C28H28CdCl2N8 (space group P-1) by r²SCAN+rVV10 -> H 1s orbital occupancy per atom 0.7, occupied H 1s band center relative to the valence band maximum -5.81 eV, Cl 3p orbital occupancy per atom 5.7, occupied Cl 3p band center relative to the valence band maximum -0.64 eV
Y3Cu2 (space group Cmmm), (010) surface, ending in half a plane of Y over Y and Cu by DFT (r2SCAN) -> workfunction 2.89 eV